cobalt hureaulite (Co5(HPO4)2(PO4)2·4H2O) by r²SCAN+U → energy above hull 0.0 meV/atom, density 3.49 g/cm³
W2CuTmO8 (P2/c) by DFT-r2SCAN (remark: 4f levels left out) → energy above hull 9 meV/atom, density 8.45 g/cm³, formation energy with spin-orbit coupling -2.464 eV/atom
HgEuGeSe4 (Ama2) by r²SCAN+rVV10 → energy above hull 0.0 meV/atom, cohesive energy 3.47 eV/atom, density 6.54 g/cm³, formation energy with spin-orbit coupling -0.894 eV/atom [observed: density = 6.606 g/cm³ (orthorhombic, calculated from X-ray cell)]
RbGe3NbO9 (P-6c2) by DFT-r2SCAN → energy above hull 10 meV/atom, cohesive energy 5.32 eV/atom, density 4.05 g/cm³
Tl4LaNp3O12 (Im-3m) by DFT-r2SCAN → energy above hull 33 meV/atom, cohesive energy 5.51 eV/atom, density 9.33 g/cm³, formation energy with spin-orbit coupling -2.535 eV/atom
In2CeRbCl6 (R3) by r²SCAN+U → energy above hull 54 meV/atom, density 3.11 g/cm³
PuKO4 (C2/c) by r²SCAN+U → energy above hull 54 meV/atom, density 6.02 g/cm³
BiBa3KO6 (R-3c) by DFT-r2SCAN → energy above hull 0.0 meV/atom, cohesive energy 4.64 eV/atom, density 6.31 g/cm³, formation energy with spin-orbit coupling -2.211 eV/atom
barium hexafluoridorhodate(IV) (R-3m) by DFT-r2SCAN → energy above hull 0.0 meV/atom, cohesive energy 4.35 eV/atom, density 5.06 g/cm³
elpasolite caesium silver antimony chloride by r²SCAN+rVV10 → energy above hull 0.0 meV/atom, cohesive energy 3.13 eV/atom, density 3.93 g/cm³, formation energy with spin-orbit coupling -1.581 eV/atom
YF3 (P63cm) by DFT-r2SCAN → energy above hull 29 meV/atom, cohesive energy 6.15 eV/atom, density 5.28 g/cm³ [observed: YF3 (Pnma): cohesive energy = 6.14 eV per atom (heats of formation), density = 5.069 g/cm³]
GdCmS3 (Pnma) by DFT-r2SCAN → energy above hull 0.0 meV/atom, cohesive energy 5.65 eV/atom, density 7.36 g/cm³, net moment 0.00 μB per formula unit, formation energy with spin-orbit coupling -2.300 eV/atom
NpBa3P2N6 (P-3m1) by DFT-r2SCAN → energy above hull 86 meV/atom, cohesive energy 4.97 eV/atom, density 6.29 g/cm³, formation energy with spin-orbit coupling -1.152 eV/atom
PbMnIrO6 (P-31c) by r²SCAN+U → energy above hull 31 meV/atom, density 7.77 g/cm³, formation energy with spin-orbit coupling -1.286 eV/atom
BiInCsH (P3m1) by r²SCAN+rVV10 → energy above hull 0.0 meV/atom, cohesive energy 2.44 eV/atom, density 5.84 g/cm³, formation energy with spin-orbit coupling -0.354 eV/atom
LiScC2N4 (Pbcn) by DFT-r2SCAN → energy above hull 0.0 meV/atom, cohesive energy 5.85 eV/atom, density 2.38 g/cm³
Tl5GaF8 (F-43m) by DFT-r2SCAN → energy above hull 94 meV/atom, cohesive energy 3.58 eV/atom, density 6.49 g/cm³, formation energy with spin-orbit coupling -2.070 eV/atom
Li3At2Cl (Imm2) by r²SCAN+rVV10 → energy above hull 37 meV/atom, density 4.46 g/cm³, formation energy with spin-orbit coupling -1.355 eV/atom
SbCl2F5 (P-1) by r²SCAN+rVV10 → energy above hull 40 meV/atom, cohesive energy 3.07 eV/atom, density 3.07 g/cm³, formation energy with spin-orbit coupling -1.835 eV/atom
Ag2RuO2F4 (C2/m) by r²SCAN+rVV10 → energy above hull 48 meV/atom, cohesive energy 3.76 eV/atom, density 5.76 g/cm³
TaK2CsPo4 (I-42m) by r²SCAN+rVV10 (remark: One compound that might be among its lowest competing phases, Ta21Po13 (structure by analogy, space group P6mm, with 136 atoms in its primitive cell), went uncalculated, so the energy above the hull may be too low) → energy above hull 22 meV/atom
arsenic dioxide (C2/c) by DFT-r2SCAN → energy above hull 96 meV/atom, cohesive energy 3.99 eV/atom, density 5.67 g/cm³
SrK6Br8 (Fm-3m) by r²SCAN+rVV10 → energy above hull 17 meV/atom, cohesive energy 3.35 eV/atom, density 2.86 g/cm³
Ta3O7F (Cmmm) by DFT-r2SCAN → energy above hull 62 meV/atom, cohesive energy 7.16 eV/atom, density 8.36 g/cm³, formation energy with spin-orbit coupling -3.094 eV/atom